DFT results

| formula | space group | functional | remark | result |
|---|---|---|---|---|
| InGaSe2 | P-3m1 | PET-OMAD-S+D3(BJ) (machine-learned potential) | - | unit cell volume 201.4 Å³; number of formula units Z 2 |
| rhombohedral Au2InSn intermetallic | R-3m, no. 166 | OFR2 | doubtful: it relaxed to a cell whose proportions differ from the given one's by over 8% | cell volume V (hexagonal axes, 12 atoms) 269.5 Å³ |
| orthorhombic HgCu2GeSe2Te2 | Fmm2, no. 42 | GGA-PBEsol | - | unit cell volume 812.5 Å³; number of atoms in the cell 32 |
| orthorhombic magnesium tantalum nitride (Mg2TaN3) | Cmc2_1, no. 36 | r2SCAN+rVV10 | - | volume of the conventional unit cell (Z = 4) 313.9 Å³; volume per atom 13.08 Å³ |
| triclinic Mg6SO3Se2 | P1, no. 1 | GGA-PBEsol | - | volume of the conventional unit cell (Z = 1) 206.2 Å³; volume per atom 17.18 Å³ |
| orthorhombic calcium copper oxide (CaCuO2) | Cmmm, no. 65 | HSE | - | cell volume 189.4 Å³; number of formula units Z 4 |
| tetragonal strontium rhodium phosphide (SrRh2P2) | I4/mmm, no. 139 | GGA-PBEsol | - | cell volume V (10 atoms) 178.4 Å³ |
| wurtzite HgTe | - | GGA-PBE | - | unit cell volume 147.1 Å³; number of atoms in the cell 4 |
| K2SnAs2 | Ibam | GGA-PBEsol | - | unit cell volume 666.5 Å³; number of atoms in the cell 20 |
| triclinic niobium vanadium oxide (NbV3O10) | P1, no. 1 | SevenNet-0 (machine-learned potential) | - | unit cell volume (Z = 1) 284.3 Å³ |
| orthorhombic rubidium indium phosphide (Rb3InP2) | Ibam, no. 72 | r²SCAN | - | unit cell volume (Z = 4) 832.6 Å³ |
| monoclinic iron platinum antimonide (FePt3Sb8) | P2/m, no. 10 | r²SCAN | - | unit cell volume (Z = 1) 278.0 Å³; volume per atom 23.17 Å³ |
| Ti2Co3Al | R-3m | GGA-PBEsol | - | cell volume V (hexagonal axes) 223.6 Å³; number of formula units Z 3 |
| tetragonal TiClF3 | I4_1/a, no. 88 | r²SCAN | - | volume of the unit cell (80 atoms) 1679 Å³ |
| Cu2CoMnO4 | P2/m | r2SCAN+U | - | conventional cell volume (Z = 1) 88.00 Å³ |
| tetragonal ordered CdS0.2Se0.6Te0.2 | I4mm, no. 107 | MACE-MPA-0 (machine-learned potential) | - | unit-cell volume 488.8 Å³; number of atoms in the cell 20; volume per atom 24.44 Å³ |
| orthorhombic cesium zinc tin selenide (Cs2ZnSn3Se8) | P2_12_12_1, no. 19 | PBE+D3 | - | volume of the conventional unit cell 1802 Å³; number of atoms in the cell 56 |
| rhombohedral GeBiSbTe4 | R3m, no. 160 | rev-vdW-DF2 | - | conventional cell volume (hexagonal axes, Z = 3) 669.0 Å³ |
| orthorhombic iridium silicide (Ir2Si) | Pnma, no. 62 | r²SCAN | - | volume of the unit cell (12 atoms) 162.3 Å³; volume per atom 13.52 Å³ |
| monoclinic Ag2YAsSe4 | P2/m, no. 10 | r²SCAN | - | conventional cell volume (8 atoms) 183.1 Å³; volume per atom 22.89 Å³ |
| cubic calcium scandium oxide (CaScO2) | Fd-3m, no. 227 | r²SCAN | - | unit cell volume 776.3 Å³; number of formula units Z 16; volume per atom 12.13 Å³ |
| orthorhombic copper cadmium gallium selenide (CuCd2GaSe4) | Pmn2_1, no. 31 | GGA-PBEsol | - | unit cell volume (Z = 2) 395.4 Å³; volume per atom 24.72 Å³ |
| orthorhombic Rh4CuNi3Al4 intermetallic | Amm2, no. 38 | SevenNet-l3i5 (machine-learned potential) | - | conventional cell volume 374.5 Å³; number of atoms in the cell 24 |
| hexagonal Th2CBr | P6_3/mmc, no. 194 | r²SCAN | - | cell volume V (8 atoms) 186.8 Å³ |
| rhombohedral samarium zirconium nitride (SmZrN2) | R-3m, no. 166 | GGA-PBEsol | - | cell volume (hexagonal axes, Z = 6) 324.5 Å³ |
| tetragonal Mg2LaPt2 intermetallic | I4/mmm, no. 139 | PET-OMat-S (machine-learned potential) | - | cell volume V (10 atoms) 214.6 Å³ |
| tetragonal gadolinium scandium silicide (GdScSi) | I4/mmm, no. 139 | r²SCAN | - | unit cell volume (Z = 4) 278.4 Å³; volume per atom 23.20 Å³ |
| Ba4SrAu5 | P4/mmm | r²SCAN | - | unit cell volume 308.4 Å³; number of formula units Z 1 |
| tetragonal CsO2 | I4/mmm | PET-MAD-S 1.6 (machine-learned potential) | - | conventional cell volume (6 atoms) 136.5 Å³ |
| monoclinic InSbTe2 | C2/m, no. 12 | r²SCAN | - | volume of the conventional unit cell (Z = 4) 604.7 Å³ |
| orthorhombic thallium vanadium oxide (Tl2VO3) | Pnma, no. 62 | r2SCAN+U | - | volume of the conventional unit cell 465.1 Å³; number of atoms in the cell 24 |
| monoclinic SnSi4Ge11 | Pm, no. 6 | r2SCAN+rVV10 | - | conventional cell volume 362.7 Å³; number of formula units Z 1; volume per atom 22.67 Å³ |